Formula; Space group; Theory; Result
Cu2In2MgS5; Cm, #8; hybrid DFT (HSE06); "cell volume 436.0 Å³; number of atoms in the cell 20"
Sb3PS2Se4; Cm; DFT (LDA); "cell volume 478.4 Å³; number of formula units Z 2"
AuCs3Te; P63/mmc, #194; DFT-PBEsol; "cell volume (Z = 2) 601.4 Å³; volume per atom 60.14 Å³"
CoFe12Pt3; P4/mmm, #123; DFT-PBEsol; cell volume (Z = 1) 194.9 Å³
Ge2NiPtZr2; P-4m2, #115; optB88-vdW; cell volume (Z = 1) 110.9 Å³
CoTeY3; P21/m, #11; r2SCAN+rVV10; cell volume (10 atoms) 260.2 Å³
Cs2GeTe4; Pnma, #62; r2SCAN+rVV10; "cell volume (28 atoms) 1108 Å³; volume per atom 39.58 Å³"
Ag3AtCl2; Imm2, #44; DFT (r2SCAN); cell volume (Z = 2) 358.2 Å³
CsO6Ra3Ta; R-3c, #167; DFT (r2SCAN); "cell volume (hexagonal axes, Z = 6) 1309 Å³; volume per atom 19.83 Å³"
HfTe2; P63mc, #186; rVV10; cell volume (6 atoms) 192.4 Å³
NaAgHgCl4; Imma; r2SCAN+rVV10; cell volume (Z = 4) 649.9 Å³
Cu3S3Sr; R-3, #148; DFT (r2SCAN); "cell volume (hexagonal axes) 803.9 Å³; number of atoms in the cell 42; volume per atom 19.14 Å³"
Ge4Hf4MoTaZr2; I4mm, #107; DFT (r2SCAN); "cell volume (24 atoms) 448.5 Å³; volume per atom 18.69 Å³"
AgFe3Ti8; P4/mmm, #123; DFT-PBEsol; cell volume (12 atoms) 172.5 Å³
CaPt3Be2; P6/mmm; DFT (r2SCAN); "cell volume 89.88 Å³; number of formula units Z 1"
W2Ru5Co; Amm2; HSEsol+SOC; "cell volume 210.8 Å³; number of formula units Z 2"
AlIn4NSb4; R3m, #160; hybrid DFT (HSE06); cell volume (hexagonal axes, Z = 3) 893.0 Å³
In7Ir3; Im-3m, #229; DFT (r2SCAN); "cell volume 843.6 Å³; number of atoms in the cell 40"
NaBrF2; P63/mmc; DFT (r2SCAN); cell volume (Z = 2) 144.6 Å³
Br4HgLi2; Ama2, #40; r2SCAN+SOC; cell volume (Z = 4) 805.5 Å³
wurtzite CdSe; P63mc; CHGNet 0.3.0 (machine-learned potential); "cell volume 119.8 Å³; number of formula units Z 2"
AuLiO2; C2/m, #12; r2SCAN+rVV10; cell volume (8 atoms) 88.16 Å³
Mn2SiTa; Fm-3m, #225; DFT (r2SCAN); cell volume (16 atoms) 198.1 Å³
FeGe2; P4/mmm, #123; DFT (r2SCAN); "cell volume 45.90 Å³; number of formula units Z 1"